First-principles data

formula	symmetry	functional	formation energy [eV per atom]
Tl₂Pm₂US₆	C2/m	r²SCAN+rVV10	-1.69